Simulation summary

r2SCAN+rVV10 predicts that Ti3CN (R3m) has an energy released on reaction with solid magnesium of 0.00 eV per Mg atom and a weight gain in the first step of magnesium uptake of 0.0 %.